{"compound": "ZrW2Mn9", "space_group": "R-3m", "method": "DFT-r2SCAN", "resistivity times mean free path along worst axis [×10⁻¹⁶ Ω m²]": 55.2}
{"compound": "α-quartz SiO2", "space_group": "P3221, no. 154", "system": "C–Hf defect pair (C_O–Hf_Si)", "method": "DFT-r2SCAN", "binding energy (positive if they attract) (C_O(0) + Hf_Si(0) → C_O–Hf_Si(0)) [eV]": -0.50}
{"compound": "Ti4NbCo", "space_group": "P4/mmm, no. 123", "system": "+2.25% shear, axes [001] and [100]", "method": "DFT-r2SCAN", "magnetic moment [μB/atom]": 0.1}
{"compound": "beta-YAl3", "space_group": "R-3m", "method": "DFT-r2SCAN", "states at the Fermi level per eV per atom of its element (Y 4d)": 0.43, "states at the Fermi level per eV per atom of its element (Al 3p)": 0.21}